Calculated properties

[r²SCAN+U] triclinic Na₂Cu₂Si₄O₁₁·2H₂O (P1̄, triclinic): electrons per atom (filled shells, O 2p) = 5.2, band centre from the valence band top (filled shells, O 2p) = -3.27 eV